{"compound": "Cs2K2TiTe4", "space_group": "C222", "method": "MACE-MPA-0 (machine-learned potential)", "volume of the unit cell (18 atoms) [Å³]": 967.7, "volume per atom [Å³]": 53.76}
{"compound": "PmAu4Zn2", "space_group": "I4/mmm", "method": "r²SCAN", "volume of the unit cell (Z = 2) [Å³]": 258.3}
{"compound": "MgZn3SSe3", "space_group": "P3m1", "method": "HSE06", "volume of the unit cell [Å³]": 184.9, "number of atoms in the cell": 8}
{"compound": "LiSnTe2", "space_group": "R-3m", "method": "r²SCAN", "volume of the unit cell (hexagonal axes) [Å³]": 333.0, "number of atoms in the cell": 12}
{"compound": "ScPtCuIn", "space_group": "F-43m", "method": "r²SCAN+SOC", "volume of the unit cell (Z = 4) [Å³]": 270.4, "volume per atom [Å³]": 16.90}
{"compound": "C12H14N10O", "space_group": "P-1", "method": "r²SCAN+rVV10", "volume of the unit cell [Å³]": 680.8, "number of atoms in the cell": 74, "volume per atom [Å³]": 9.200}
{"compound": "V2MoS6", "space_group": "C2/m", "method": "r²SCAN+rVV10", "volume of the unit cell (Z = 2) [Å³]": 311.6, "volume per atom [Å³]": 17.31}
{"compound": "C7H6N4O", "space_group": "P-1", "method": "r²SCAN+D3(BJ)", "volume of the unit cell [Å³]": 368.9, "number of atoms in the cell": 36}
{"compound": "CdAl3Sb5", "space_group": "P2221", "method": "r²SCAN+rVV10", "volume of the unit cell (18 atoms) [Å³]": 574.0, "volume per atom [Å³]": 31.89}
{"compound": "Na3MnNi2O6", "space_group": "C2/m", "method": "PBE+U", "volume of the unit cell (Z = 2) [Å³]": 250.6, "volume per atom [Å³]": 10.44}
{"compound": "Zr2N", "space_group": "P42/mnm", "method": "SevenNet-0 (machine-learned potential)", "volume of the unit cell [Å³]": 96.99, "number of atoms in the cell": 6}
{"compound": "SrMgO2", "space_group": "Pnma", "method": "HSE06", "volume of the unit cell (16 atoms) [Å³]": 221.1, "volume per atom [Å³]": 13.82}